tetragonal ZnPt₂Ni (I4/mmm) / DFT-r2SCAN / energy above the hull (EAH): 6 meV atom⁻¹ / E_coh: 4.75 eV atom⁻¹ / total DOS at the Fermi energy: 0.62 per eV per atom / band value of the electronic specific heat coefficient: 5.88 mJ/(mol K²) / calculated density: 15.62 g/cm^3 / formation energy with SOC: -0.355 eV atom⁻¹
orthorhombic BiLa₃As (Pnma) / r²SCAN+rVV10 / energy above the hull (EAH): 44 meV atom⁻¹ / E_coh: 4.91 eV atom⁻¹ / total DOS at the Fermi energy: 0.51 per eV per atom / band value of the electronic specific heat coefficient: 6.00 mJ/(mol K²) / calculated density: 7.21 g/cm^3 / formation energy with SOC: -1.238 eV atom⁻¹
rhombohedral AuPt₈Ac₃ (R3m) / r²SCAN, harmonic / vibrational contribution to the entropy at 298 K using the r²SCAN functional: 568 J/(mol K) / highest Γ-point phonon frequency without LO-TO splitting (r2SCAN): 190 cm-1 / r²SCAN minimum phonon frequency (negative if imaginary, otherwise set to 0): 0 cm-1 / lowest Γ-point optical phonon frequency (r2SCAN, negative if imaginary): 33 cm-1 / average phonon frequency (r2SCAN): 94 cm-1 / zero-point energy (ZPE) calculated with r2SCAN: 17.4 meV atom⁻¹
Rb2MnInBr6 (Fm-3m) / r²SCAN+U+rVV10 / energy above the hull (EAH): 73 meV atom⁻¹ / total DOS at the Fermi energy: 0.12 per eV per atom / band value of the electronic specific heat coefficient: 2.7 mJ/(mol K²) / calculated density: 4.15 g/cm^3
rhombohedral Pt₃Ba₂SbO₁₂ (R3̄m) / DFT-r2SCAN / energy above the hull (EAH): 78 meV atom⁻¹ / E_coh: 4.55 eV atom⁻¹ / total DOS at the Fermi energy: 0.28 per eV per atom / band value of the electronic specific heat coefficient: 11.9 mJ/(mol K²) / calculated density: 7.71 g/cm^3 / formation energy with SOC: -1.356 eV atom⁻¹
Y2Ag2Al (Immm) / DFT-r2SCAN / energy above the hull (EAH): 59 meV atom⁻¹ / E_coh: 3.87 eV atom⁻¹ / total DOS at the Fermi energy: 0.70 per eV per atom / band value of the electronic specific heat coefficient: 8.20 mJ/(mol K²) / calculated density: 6.13 g/cm^3
MgZrN2 (P3m1) / r²SCAN, harmonic, at constant volume / CV(298 K) from r2SCAN harmonic phonons: 74.4 J/(mol K)
rhombohedral FeLaF₆ (R3̄) / a learned potential, harmonic, at constant volume, without any electrons' part, on a structure that the potential relaxed and DFT didn't / harmonic vibrational heat capacity at T = 298 K using a machine-learning force field (MLFF): 168.0 J/(mol K)
orthorhombic Zn₄RhNiLa₂ (Amm2) / DFT-r2SCAN / energy above the hull (EAH): 12 meV atom⁻¹ / E_coh: 3.48 eV atom⁻¹ / total DOS at the Fermi energy: 0.48 per eV per atom / band value of the electronic specific heat coefficient: 9.04 mJ/(mol K²) / calculated density: 7.65 g/cm^3
monoclinic V₃Ga₂O₈ (C2/c) / r²SCAN+U / CV at 50 K: 22 J/(mol K) / CV at 100 K: 78 J/(mol K) / CV at 200 K: 178 J/(mol K) / CV at 298 K: 237 J/(mol K) / CV at 600 K: 296 J/(mol K) / CV at 1000 K: 313 J/(mol K)
tetragonal Al₂AuCuTe₄ (I4̄2m), element: Cu / r²SCAN+rVV10, harmonic / upper-to-lower edge frequency ratio of the lowest phonon band gap (r2SCAN, 1 if no gap): 1.09 / zero-point energy (ZPE) calculated with r2SCAN: 27.8 meV atom⁻¹ / vibrational contribution to the entropy at 298 K using the r²SCAN functional: 321.6 J/(mol K) / average vibrational frequency of Cu (r2SCAN): 130 cm-1 / mean force constant of Cu (r2SCAN): 74 N/m / one-dimensional root-mean-square displacement of copper at 0 K from r2SCAN: 0.0524 Å
rhombohedral Zn₄Au₂Mg (R3̄m) / DFT-r2SCAN / energy above the hull (EAH): 29 meV atom⁻¹ / E_coh: 2.32 eV atom⁻¹ / total DOS at the Fermi energy: 0.26 per eV per atom / band value of the electronic specific heat coefficient: 4.20 mJ/(mol K²) / calculated density: 9.73 g/cm^3 / formation energy with SOC: -0.272 eV atom⁻¹
cubic Ir₇Hf₄Ge₆ (Im3̄m) / DFT-r2SCAN / energy above the hull (EAH): 0.0 meV atom⁻¹ / E_coh: 6.59 eV atom⁻¹ / total DOS at the Fermi energy: 0.19 per eV per atom / band value of the electronic specific heat coefficient: 7.7 mJ/(mol K²) / calculated density: 15.28 g/cm^3 / formation energy with SOC: -0.767 eV atom⁻¹
orthorhombic PtPdCa₂Ge₄ (Amm2) / DFT-r2SCAN / energy above the hull (EAH): 65 meV atom⁻¹ / E_coh: 4.35 eV atom⁻¹ / total DOS at the Fermi energy: 0.29 per eV per atom / band value of the electronic specific heat coefficient: 5.52 mJ/(mol K²) / calculated density: 7.23 g/cm^3 / formation energy with SOC: -0.661 eV atom⁻¹
rhombohedral Y₂CTe (R3̄m) / DFT-r2SCAN / energy above the hull (EAH): 6 meV atom⁻¹ / E_coh: 5.62 eV atom⁻¹ / total DOS at the Fermi energy: 0.08 per eV per atom / band value of the electronic specific heat coefficient: 0.76 mJ/(mol K²) / calculated density: 5.88 g/cm^3 / formation energy with SOC: -1.082 eV atom⁻¹
tetragonal Zn₃Sc₂La (P4/mmm) / DFT-r2SCAN / energy above the hull (EAH): 29 meV atom⁻¹ / E_coh: 3.09 eV atom⁻¹ / total DOS at the Fermi energy: 0.83 per eV per atom / band value of the electronic specific heat coefficient: 11.76 mJ/(mol K²) / calculated density: 5.65 g/cm^3